## Sb2Se (P21/m)
r2SCAN+rVV10 results
nearest neighbours (Sb–Se): 2.66 Å
nearest neighbours (Sb–Sb): 2.82 Å

## GdNi2P2 (I4/mmm)
PBEsol results
calculated band gap: 0.00 eV

## Tl2Cd23Be5S30 (P1), (001) surface
r²SCAN results
surface energy: 0.55 J/m²

## ZnIr2Se4 (Fd-3m)
HSE06 with spin–orbit coupling results
undoped carriers of each sign (900 K): 2e+16 per cm³

## AgMg2Nb2O8 (P-1)
r²SCAN results
elastic constant (C11): 245 GPa
elastic constant (C12): 92.2 GPa
elastic constant (C13): 95.1 GPa
elastic constant (C22): 187 GPa
elastic constant (C23): 86.3 GPa
elastic constant (C33): 191 GPa

## Cs6K3GaSb4 (P63/mmc), for T = 300 K
r2SCAN+rVV10 results
cubic forces at classical thermal displacements percent of harmonic: 28
four phonon percent of heat carrying phonons scattering: 13
tunnelling percent of conductivity: 22

## Er2FeCo2 (Immm)
r²SCAN results
bulk modulus: 100 GPa

## AgSbSe (Pnma)
PBEsol results
formation energy: -0.04 eV per atom